Computed values

Q: What does HSE give for Sb substituting for Sn in Sn2Si5Ge7 [I-4m2] (1 in 4)?
A: The calculated widest gap near the Fermi level is 0.658 eV and the calculated gap between filled and empty levels is 0.000 eV.

Q: What does r²SCAN give for a Te dopant on a S site (Te_S) in Mg₃S₂Se [#71] (1 in 18)?
A: The calculated widest gap near the Fermi level is 2.706 eV and the calculated gap between filled and empty levels is 2.706 eV.

Q: What does HSE give for neutral Ti on the Cr site (Ti_Cr) in Cr₂TiO₄ [#15] (28-atom cell)?
A: The calculated widest gap near the Fermi level is 1.619 eV, the calculated gap between filled and empty levels is 1.619 eV, the net spin moment of the cell is 2 μB and the largest spin moment on one atom is 3.173 μB.

Q: What does HSE give for a neutral B vacancy in InAl2BP4 [R3m] (32-atom cell)?
A: The calculated widest gap near the Fermi level is 0.264 eV, the calculated gap between filled and empty levels is 0.000 eV, the net spin moment of the cell is 1 μB and the largest spin moment on one atom is 0.183 μB.

Q: What does HISS give for a F dopant on an O site (F_O) (site 4 of 6) in ZrW₂O₈ [#31] (1 in 32)?
A: The calculated widest gap near the Fermi level is 3.686 eV, the net spin moment of the cell is 1 μB and the largest spin moment on one atom is 0.432 μB.
Experiment gives undoped ZrW2O8 (P213) a band gap of 4.0 eV (powder).

Q: What does HSE give for a neutral P vacancy (V_P) in GaPSSe₃ [#1] (36-atom cell)?
A: The calculated widest gap near the Fermi level is 1.341 eV, the calculated gap between filled and empty levels is 0.940 eV, the net spin moment of the cell is 1 μB and the largest spin moment on one atom is 0.255 μB.

Q: What does r²SCAN give for a neutral O vacancy (V_O) (next to 1 Pb and 2 Ti) in TiPbO₄ [#109] (24-atom cell)?
A: The calculated widest gap near the Fermi level is 1.328 eV and the calculated gap between filled and empty levels is 1.328 eV.

Q: What does B1WC give for MgY₂Te₄ [#141]?
A: The calculated widest gap near the Fermi level is 1.346 eV and the calculated gap between filled and empty levels is 1.346 eV.